First-principles data

LaMn2AcO6 [R32] (double counting: following, kelvin: 600) was studied in PBEsol+DMFT at 600 K, paramagnetic, where its Eg (DMFT, paramagnetic) equals 0.0 eV, its largest long-time local moment (z component, paramagnetic DMFT) equals 3.9 μB and its largest instantaneous local magnetic moment along one axis from DMFT equals 4.00 μB.
KNi2TeSe [No. 107] (double counting: fixed, kelvin: 300) was studied in PBEsol+DMFT at 300 K with a fixed double counting, paramagnetic, where its Eg (DMFT, paramagnetic) equals 0.0 eV, its DMFT quasiparticle mass enhancement m*/mb equals 1.9, its γ per formula unit (DMFT) equals 27.6 mJ/(mol K²), its largest long-time local moment (z component, paramagnetic DMFT) equals 0.2 μB and its largest instantaneous local magnetic moment along one axis from DMFT equals 1.04 μB.
antiperovskite Fe3PtN (double counting: fixed, kelvin: 600) was studied in PBEsol+DMFT at 600 K with a fixed double counting, paramagnetic, where its Eg (DMFT, paramagnetic) equals 0.0 eV, its DMFT quasiparticle mass enhancement m*/mb equals 4.4, its γ per formula unit (DMFT) equals 92.9 mJ/(mol K²), its largest long-time local moment (z component, paramagnetic DMFT) equals 2.0 μB and its largest instantaneous local magnetic moment along one axis from DMFT equals 2.51 μB.
Within PBEsol+DMFT at 600 K, paramagnetic, O3-type NaCrO2 (double counting: following, kelvin: 600) is found to have an Eg (DMFT, paramagnetic) of 3.0 eV, a largest long-time local moment (z component, paramagnetic DMFT) of 2.9 μB and a largest instantaneous local magnetic moment along one axis from DMFT of 3.06 μB.
Within PBEsol+DMFT at 600 K, paramagnetic, CaTi2O4 [No. 63] (double counting: following, kelvin: 600) is found to have an Eg (DMFT, paramagnetic) of 0.0 eV, a DMFT quasiparticle mass enhancement m*/mb of 1.5, a γ per formula unit (DMFT) of 10.8 mJ/(mol K²), a largest long-time local moment (z component, paramagnetic DMFT) of 0.2 μB and a largest instantaneous local magnetic moment along one axis from DMFT of 1.33 μB.
CaFeSi [No. 129] (double counting: fixed, kelvin: 600) was studied in PBEsol+DMFT at 600 K with a fixed double counting, paramagnetic, where its Eg (DMFT, paramagnetic) equals 0.0 eV, its DMFT quasiparticle mass enhancement m*/mb equals 1.8, its γ per formula unit (DMFT) equals 11.7 mJ/(mol K²), its largest long-time local moment (z component, paramagnetic DMFT) equals 0.8 μB and its largest instantaneous local magnetic moment along one axis from DMFT equals 1.92 μB.
Within PBEsol+DMFT at 600 K with a fixed double counting, paramagnetic, ZrFe5 [No. 216] (double counting: fixed, kelvin: 600) is found to have an Eg (DMFT, paramagnetic) of 0.0 eV, a largest long-time local moment (z component, paramagnetic DMFT) of 2.6 μB and a largest instantaneous local magnetic moment along one axis from DMFT of 2.79 μB.
KBiFe2O5 [No. 13] (double counting: following, kelvin: 600) was studied in PBEsol+DMFT at 600 K, paramagnetic, where its Eg (DMFT, paramagnetic) equals 3.4 eV, its largest long-time local moment (z component, paramagnetic DMFT) equals 4.7 μB and its largest instantaneous local magnetic moment along one axis from DMFT equals 4.69 μB. Measurements on KBiFe2O5 (orthorhombic, brownmillerite family, Pna21) find a band gap of 1.59 eV (direct).